First-principles data

1. Y3Sc2Al3O12 (space group Ia-3d, no. 230): r2SCANh theoretical electronic band gap 5.88 eV; vs expt.: band gap = 6.0 eV (garnet, 298 K)
2. Pt15Zn4Sn (space group P4/mmm): r2SCAN meta-GGA D(E_F) with spin-orbit interaction 0.87 per eV per atom
3. Fe2V2O7 (space group C2/m, no. 12): r2SCAN+U Fe-projected ⟨ω_ph⟩ 174 cm⁻¹, V-projected ⟨ω_ph⟩ 391 cm⁻¹, O-projected ⟨ω_ph⟩ 414 cm⁻¹
4. HfFe2Al10 (space group Cmcm): r2SCAN meta-GGA incompressibility 129 GPa
5. CuHg2AlSe4 (space group I-42m, no. 121): HSE06 hybrid DFT theoretical minimum vertical gap between the valence and conduction bands 0.90 eV, ρ 6.58 g/cc, energy above the lowest-energy combination of other phases 14 meV/atom
6. Cu3Rh3S8 (space group R-3m): r2SCAN meta-GGA n(Cu 3d) per atom summed over filled states 9.5, occupied Cu 3d band centre relative to E_F -2.93 eV, n(Rh 4d) per atom summed over filled states 7.8, occupied Rh 4d band centre relative to E_F -2.89 eV, n(S 3p) per atom summed over filled states 4.5, occupied S 3p band centre relative to E_F -3.80 eV
7. Ni2Co(PO4)2 (space group P21, no. 4): r2SCAN+U Pugh's ratio B/G 1.93, longitudinal speed of sound 6.55 km s⁻¹, v_t 3.63 km s⁻¹, Debye velocity 4.04 km s⁻¹, Debye temperature 543 K, minimum lattice contribution to the thermal conductivity 1.6 W/m·K
8. Sr7TiN6 (space group Pbcn, no. 60): r2SCAN meta-GGA m*_h,a 5.9 m0, hole effective mass along [001] 11 m0, hole effective mass along b 21 m0
9. Ta4Cr3 (space group P6/mmm, no. 191), uniaxially strained by +3.6% along [0001]: DFT (PBEsol) atomic volume 15.3 Å3/atom
10. film of crystalline Zr3MoC4 on a-HfSiO4: r2SCAN meta-GGA (remark: a learned potential made the glass; this method failed its lab check) effective work function 4.199 eV
11. Zr5CN4 (space group R-3m, no. 166), temperature: 1600: PET-MAD, by classical dynamics at 300 K linear thermal expansivity at 300 K by molecular dynamics using a universal machine-learned force field 8.4 ppm/°C
12. HgMgS (6.25% Hg)/HgZnSe (6.25% Hg) heterojunction grown on GaAs(001): HSE06 + spin-orbit coupling conduction band lineup (Hg0.0625Zn0.9375Se measured from Hg0.0625Mg0.9375S) -0.334 eV, valence band lineup (Hg0.0625Mg0.9375S measured from Hg0.0625Zn0.9375Se) -1.402 eV, theoretical bandgap of Hg0.0625Mg0.9375S 3.809 eV, theoretical bandgap of Hg0.0625Zn0.9375Se 2.073 eV